DFT results

m-lithium zirconate | optB86b-vdW | unit cell volume (Z = 4): 242.6 Å³
Cu2CdSiSe4 (Pmn21) | PBEsol | volume of the unit cell (16 atoms): 350.5 Å³
tantalum dioxide (I41/amd) | SevenNet-l3i5 (machine-learned potential) | unit cell volume (Z = 4): 147.7 Å³
PtHfTeSe6 (P1) | r2SCAN+rVV10 | unit cell volume: 970.2 Å³ | number of formula units Z: 4 | volume per atom: 26.95 Å³